Computed values

r²SCAN+rVV10 predicts that SnIr2S5 [P2/m, No. 10] has an electric field gradient V_zz at Sn of -19.3 ×10²¹ V/m² and an EFG asymmetry parameter η at the Sn site of 0.63.